According to r2SCAN, rhombohedral VInMg2O6 in R3 has a no of 2.268 and an index of refraction for c-polarized light of 2.204.
At the PBEsol level, trigonal Mg2HgSSe2 in P3m1 shows a directionally averaged hole effective mass (harmonic mean) of 0.212 m_e, a VRH shear modulus G of 15.14 GPa, an E_Hill of 41.34 GPa, a C11 of 77.39 GPa and a C12 of 41.73 GPa.
At the r2SCAN level, Ca3Mg4Ga4 in Immm shows a stiffness matrix element C44 of 22.7 GPa, a stiffness matrix element C55 of 29.9 GPa and a stiffness matrix element C66 of 44.0 GPa.
At the r2SCAN level, tetragonal Mo5VSi2 in P-4m2 shows a real relative permittivity (n² − k²) at 633 nm of 6.8 and an ε″(633 nm) of 37.
According to HSE06, as a correction to r²SCAN+rVV10, the (010) orthorhombic VGaI3 surface in Cmcm (against: Si) has a surface HSE06 ionization potential of 5.38 eV and a surface EA (HSE06) of 2.56 eV.
According to r2SCAN, the (3-2-12) rhombohedral Rh4Fe3 surface in R-3 has a γ_surf of 2.14 J m⁻².
At the r²SCAN+U level, trigonal Pu2InBr6 in P-31m shows a ΔHf of -1.71 eV/atom.
At the r²SCAN+rVV10 level, trigonal ZrGaRbBr6 in P-31c shows a principal component of the electric field gradient at the bromine site of 11.5 ×10²¹ V/m², a ηQ(Br) of 0.79, a Br quadrupolar coupling constant CQ (absolute value) of 85.6 MHz and a highest Br NQR frequency of 47.1 MHz.
According to r2SCAN, orthorhombic TiIn2O5 in Cmcm has a ⟨q_Bader⟩(In) of 1.99 e, a ⟨q_Bader⟩(Ti) of 2.36 e and a ⟨q_Bader⟩(O) of -1.27 e.
According to r2SCAN, trigonal PbMg2S3 in P-3m1 (-1% equibiaxial strain in (0001)) (remark: without LO-TO splitting) has a top zone-centre optical mode of 358 1/cm.
At the PBEsol level, tetragonal SnNiRhLaSb in P4/nmm (-3% equibiaxial strain in (100)) shows a density of states within about 0.2 eV of the Fermi energy of 0.616 states/eV per atom, a total energy per atom referenced to zero strain of 25.54 meV per atom and a mean biaxial stress (tension positive) of -7.060 GPa.
At the r2SCAN level, tetragonal Al3Au4Ca in P4/mmm shows a principal component of the electric field gradient at the calcium site of -0.49 ×10²¹ V/m², a ηQ(Ca) of 0.00, a Ca quadrupolar coupling constant CQ (absolute value) of 0.479 MHz and a highest Ca NQR frequency of 0.103 MHz.
At the r2SCAN level, the (001) surface of α-BaZn2As2 in Pnma (ending in As over Zn, from the bulk band edges) shows a surface ionization potential (IP) of 4.39 eV.
According to r2SCAN, PtAuO4 in R-3m has a mean atomic volume of 12.9 Å³/atom.
At the r2SCAN level, monoclinic Au2UBa2S5 in C2/m (remark: doubtful: the cell isn't fully relaxed; without LO-TO splitting) shows a top zone-centre optical mode of 292 1/cm.
According to r²SCAN shifted to the HSE06 gap, trigonal WPaCaO6 in P-31c has a theoretical absorption onset relative to the band gap of 0.04 eV, an absorption threshold for vertical transitions at α = 10 μm⁻¹ of 1.64 eV, an absorption coefficient at 589 nm from direct transitions of 2.3 per μm and a theoretical maximum power conversion efficiency of a 0.5 μm thick solar cell from direct absorption of 27.4 %.
At the r2SCAN level, tetragonal Ga7AgLa2 in P4mm shows a stiffness matrix element C11 of 95.4 GPa, a stiffness matrix element C12 of 57.3 GPa, a stiffness matrix element C13 of 67.5 GPa, a stiffness matrix element C33 of 113 GPa, a stiffness matrix element C44 of 42.7 GPa and a stiffness matrix element C66 of 40.0 GPa.
According to r²SCAN+rVV10, Fm-3m Cu(100) on P21/c ZnAs2(100) (remark: this method failed a lab check: work of separation) has an interfacial work of separation of 1.49 J m⁻².
According to r2SCAN, tetragonal Mo4Zr in I4/m has a principal component of the electric field gradient at the zirconium site of 3.01 ×10²¹ V/m², a ηQ(Zr) of 0.00, a Zr quadrupolar coupling constant CQ (absolute value) of 12.8 MHz, a highest Zr NQR frequency of 3.84 MHz, a principal component of the electric field gradient at the molybdenum site of 2.97 ×10²¹ V/m² and a ηQ(Mo) of 0.45.
At the HSE06 with spin–orbit coupling level, orthorhombic PdS2 shows a Seebeck coefficient Sa of the undoped material at 600 K of -490 μV K⁻¹, a Seebeck coefficient Sa of the undoped material at 900 K of -341 μV K⁻¹, an intrinsic Sbb(600 K) of -582 μV K⁻¹, an intrinsic Sbb(900 K) of -405 μV K⁻¹, an intrinsic c-axis thermopower at 600 K of 693 μV K⁻¹ and an intrinsic c-axis thermopower at 900 K of 531 μV K⁻¹.
At the HSE06 level, InS9 in R-3 shows a theoretical Eg (direct) of 1.57 eV, a calculated density of 2.69 g cm⁻³ and an E_hull (compound itself excluded from the hull) of 193 meV per atom.
According to PBEsol with spin–orbit coupling, hexagonal Au6Ca2Ge3 in P-62m has a superconducting energy gap of 0.24 meV, a relative variation of the superconducting energy gap Δ of 21 %, a London penetration depth λL of 74 nm, a SC coherence length (ξ) of 260 nm, a phonon-enhanced Sommerfeld coefficient of 15 mJ/(K² mol of formula units) and a total density of states at EF (spin up + spin down) of 0.35 per eV per atom.
According to r²SCAN+rVV10, the tetragonal BaTiO3(210)/hexagonal BeO(10-10) interface has an interfacial work of separation of 1.67 J m⁻², a minimum distance across the interface d_min of 1.60 Å and an interfacial dipole shift of -0.64 eV.
According to r2SCAN, tetragonal Pt2Ca5Ge in I4/mcm has a mean Bader atomic volume of calcium of 16.1 Å³, a mean Bader atomic volume of platinum of 37.8 Å³ and a mean Bader atomic volume of germanium of 52.9 Å³.
According to r²SCAN+rVV10 with HSE06 band edges, CuZn(110) on Nb2O5(111) (B-type pentoxide structure) has a Schottky barrier Φn of 0.52 eV.
According to r2SCAN, orthorhombic IrRhRuV in Pmmm has a hyperbolic spectral bandwidth Δ(ħω) of 0.00 eV and a ⟨ε2^inter⟩ (800–2500 nm) of 62.
At the HSE06 with spin–orbit coupling level, valence-band holes in hexagonal ZnCaGe in P-6m2 shows a S at carrier concentration 1e+18 cm⁻³ and T = 600 K of -10 μV K⁻¹, a S at carrier concentration 1e+19 cm⁻³ and T = 600 K of -10 μV K⁻¹, a S at carrier concentration 1e+20 cm⁻³ and T = 600 K of -8 μV K⁻¹ and a S at carrier concentration 1e+21 cm⁻³ and T = 600 K of 21 μV K⁻¹.
At the HSE06 with spin–orbit coupling level, Si0.21875Ge0.78125/Si0.90625Sn0.09375 on Si0.375Ge0.625(001) shows a theoretical energy gap of Si0.21875Ge0.78125 of 0.890 eV and a theoretical energy gap of Si0.90625Sn0.09375 of 0.776 eV.
According to r2SCAN, Ti2CrNiIr2Al2 in P-4m2 has an orbital-resolved DOS at EF for Ti 3d (eV⁻¹ per Ti atom) of 0.43, an orbital-resolved DOS at EF for Cr 3d (eV⁻¹ per Cr atom) of 0.89, an orbital-resolved DOS at EF for Ni 3d (eV⁻¹ per Ni atom) of 1.12, an orbital-resolved DOS at EF for Ir 5d (eV⁻¹ per Ir atom) of 0.28 and an orbital-resolved DOS at EF for Al 3p (eV⁻¹ per Al atom) of 0.11.
According to r2SCAN, orthorhombic ZnTi4ScB4N in Pmmm has a bulk modulus K of 196 GPa.
According to r²SCAN+U, monoclinic GaPdNiF6 in C2/c has a number of 4p electrons per gallium atom in filled states of 0.5, a band center ε_4p − E_VBM of occupied Ga states of -7.51 eV, a number of 2p electrons per fluorine atom in filled states of 5.6 and a band center ε_2p − E_VBM of occupied F states of -6.21 eV.
According to PBEsol, tetragonal CuFeO in P4/nmm (remark: not the ground state) has a net spin moment of 1.03 μB per atom.